Calculated properties

When NiUO4 (Imma) is calculated with r²SCAN+U, the G-modulus is 63.7 GPa, the elastic modulus is 163 GPa, the Poisson's ratio is 0.28, the density is 8.24 g/cc, the bulk modulus −V(∂P/∂V) is 120 GPa and the Ranganathan–Ostoja-Starzewski anisotropy index is 2.2.
We ran r²SCAN on the La(3d) photoemission peak of NbLaBa₂O₆ (C2/m) (reference: fcc lanthanum, in space group 225) and found that its core-level shift excluding final-state screening is -4.25 eV and its final-state contribution to the CLS is 4.19 eV.
When InNi₃Ge₂ (P6/mmm) is calculated with r²SCAN, the DOS at E_F is 0.27 per eV per atom.
When Ca(VO)₂(PO₄)₂·4H₂O (P1) is calculated with r²SCAN+U, the B/G ratio is 2.08, the longitudinal speed of sound is 6.87 km s⁻¹, the shear wave velocity is 3.72 km s⁻¹, the average elastic wave velocity v_m is 4.15 km s⁻¹, the Debye characteristic temperature is 586 K and the κ_L,min is 1.8 W/m-K.
We ran r²SCAN+rVV10 on gallium germanium telluride (GaGeTe) (R-3m) and found that its E_form is -0.28 eV atom⁻¹.
When Ba₄As₂IBr (P2/m) is calculated with r²SCAN+rVV10 shifted to the HSE06 gap, the theoretical excess of the optical onset over the energy gap is 0.06 eV, the E_onset (direct absorption, α = 10/μm) is 2.47 eV, the direct absorption coefficient at 589 nm is 6.6 per μm and the photovoltaic efficiency limit of a 0.5 μm film from direct optical transitions is 26.4 %.
When Zn on Ca's site in Ca3Zn3Te2O12 (Ia-3d) is calculated with r²SCAN with HSE06 band edges, the zero-phonon line for electron capture in charge state +1 is 3.40 eV, the structural relaxation energy after a defect of charge +1 captures an electron is 1.12 eV, the average vibrational quantum for electron capture by a centre of charge +1 is 53 meV, the classical barrier for nonradiative electron capture in the +1 charge state is 1.16 eV, the peak emission energy E_em for electron capture at charge +1 (if radiative) is 2.28 eV and the spectral width of the emission at T = 300 K (e⁻ capture, initial q = +1) is 0.65 eV.
We ran r²SCAN+rVV10 on ThCu₂AgCl₈ (P-1) and found that its CBM effective mass is 15.00 m0.
We ran r²SCAN on Zn₂Au₄Mg (I4/mmm) and found that its V/N is 17.6 Å^3/atom.
We ran r²SCANh on CdTbCsSe₃ (Cmcm) (lattice parameters and atomic positions from r2SCAN+rVV10) (remark: 4f levels left out) and found that its theoretical E_g^dir is 3.24 eV. Measurements on CdTbCsSe3 (Cmcm) find a band gap of 2.67 eV (single crystal, (010) face).
When Hg₂MgF₆ (P-31m) is calculated with GGA-PBEsol, the V/N is 14.0 Å^3/atom.
We ran r²SCAN on Ga₂₄ZnCo₁₁ (I4/mmm) and found that its V/N is 14.9 Å^3/atom.
When the O(1s) photoemission peak of Bi₂Ba₂O₅ (P2₁/c) (reference: IrO2, in space group 136) is calculated with r²SCAN, the binding energy relative to the valence band maximum is 528.00 eV, the XPS binding energy shift is -2.00 eV, the core-level shift excluding final-state screening is -2.96 eV and the final-state contribution to the CLS is 0.96 eV.
When Ca3Fe2O7 (Cmc21) is calculated with r²SCAN, harmonic, the lowest zone-center optical phonon frequency from r2SCAN (imaginary modes shown as negative) is -250 cm^-1, the highest q = 0 phonon frequency from the analytic part of the r2SCAN dynamical matrix is 606 cm^-1, the lowest cell-doubling phonon frequency (r2SCAN, negative if imaginary) is -242 cm^-1, the frequency of the leading phonon instability in r²SCAN (negative, 0 if no mode is unstable) is -250 cm^-1 and the phonon cutoff frequency from r2SCAN is 612 cm^-1.
We ran DD-RSH-CAM on Tb on Hg's site in HgRh2Se4 (Fd-3m) (remark: further charges may be stable; 4f levels left out) and found that its (+/0) donor level above the valence band is 0.92 eV and its (+/0) donor level below the conduction band is 0.01 eV.
We ran PET-OMat-S (machine-learned potential) on Ga3Al3P2Sb4 (P3m1) (-0.75% uniaxial strain along [11-20]) and found that its lowest optical phonon frequency at Γ (imaginary shown as negative) is 29.90 cm^-1.